Within DFT-r2SCAN, CuMnS2 (space group Pmma) is found to have a states at the Fermi level of 0.27 per eV per atom. Within r2SCAN+rVV10, the hexagonal AlN (10-10)/rhombohedral CaGa2As2 (10-14) interface is found to have a work of separation of 1.19 J/m², a shortest distance across of 2.00 Å and an interface dipole of 0.210 eV. Within r2SCAN+rVV10, K6ZnP5 (space group Pmmn) is found to have a theoretical band gap of 0.00 eV. RhTeS2 (space group C2/m) (+1.6% biaxial strain in the (001) plane) was studied in DFT-r2SCAN (remark: without LO-TO splitting), where its top optical phonon equals 355 cm-1. Within DFT-r2SCAN, Ca2Pt2Ga3Ge (space group Cm) is found to have a field gradient Vzz (Ge) of 6.85 ×10²¹ V/m², a field gradient's asymmetry (Ge) of 0.40, a quadrupole coupling size (Ge) of 32.5 MHz and a highest NQR line (Ge) of 5.34 MHz. Nb2Ru5CuB2 (space group P4/mbm) was studied in DFT-r2SCAN, where its absorption of a small sphere in water (400 to 700 nm) equals 8.5 μm²/μm³ and its absorption of a small sphere in water (700 to 1350 nm) equals 3.3 μm²/μm³. The (010) surface plane of wurtz-stannite Li2CdSiS4 (top layer Li2S2, then S) was studied in DFT-r2SCAN, where its surface energy equals 0.27 J/m2. The (001) surface of CuMg2(PO4)2 (space group P-1) (ending in O over O and Mg, from the bulk band edges) was studied in DFT-r2SCAN, where its surface electron affinity equals 5.43 eV. Mg2CdTe3 (space group Cc) (temperature: 300, mass of: Cd, mass: 24.3) was studied in Boltzmann equation in the hybrid HSE06, with Cd's mass set to 24.3, where its mean lattice thermal conductivity at 300 K by the Boltzmann equation in HSE06, with one element's mass changed equals 12.16 W/(m K), its lattice thermal conductivity in its best direction at 300 K by the Boltzmann equation in HSE06, with one element's mass changed equals 12.75 W/(m K), its lattice thermal conductivity in its worst direction at 300 K by the Boltzmann equation in HSE06, with one element's mass changed equals 11.85 W/(m K), its ratio of the best direction's lattice thermal conductivity to the worst's at 300 K by the Boltzmann equation in HSE06, with one element's mass changed equals 1.08, its mean lattice thermal conductivity with one isotope of each element at 300 K by the Boltzmann equation in HSE06, with one element's mass changed equals 12.50 W/(m K) and its mean width of the phonons, as a share of their frequency, at 300 K by the Boltzmann equation in HSE06, with one element's mass changed equals 1.18 %. Within rVV10, PtI2Br2 (space group P2/m) is found to have a theoretical band gap of 0.00 eV. Within DFT-r2SCAN, KRuTeO6 (space group P312) is found to have a shear modulus of 28.3 GPa, a Young's modulus of 73.1 GPa, a Poisson ratio of 0.29, a density of 4.33 g/cm³, a hydrostatic bulk modulus of 42.0 GPa and a universal anisotropy index of 3.1. Ni4Pd5Ag (space group P4/mmm) was studied in DFT-r2SCAN, where its permittivity at 633 nm (ε1) equals -14 and its permittivity at 633 nm (ε2) equals 18. PuRuB4 (space group Pbam) was studied in DFT-r2SCAN, where its mean Bader charge (Pu) equals 1.55 e, its mean Bader charge (Ru) equals 0.08 e and its mean Bader charge (B) equals -0.41 e. Within DFT-r2SCAN, Ti4InGeC2 (space group P-6m2) is found to have an elastic constant (C11) of 307 GPa, an elastic constant (C12) of 80.1 GPa, an elastic constant (C13) of 72.7 GPa, an elastic constant (C33) of 290 GPa and an elastic constant (C44) of 108 GPa. PdPbBr6 (space group R-3m) was studied in MACE-MPA-0 (machine-learned potential) (remark: doubtful: it includes the strain energy of another functional's geometry), where its energy of formation equals -0.62 eV/atom. Zr3Pd4Sb4 (space group Pm) was studied in DFT-r2SCAN, where its shear modulus equals 42.1 GPa, its Young's modulus equals 112 GPa, its Poisson ratio equals 0.33, its density equals 8.52 g/cm³, its hydrostatic bulk modulus equals 112 GPa and its universal anisotropy index equals 0.27.